formula & symmetry & theory & unit-cell volume [Å³] & number of formula units Z \\
\hline
Ce$_2$ON$_2$ & P$\bar{3}$m1, trigonal & r²SCAN & 73.15 & 1 \\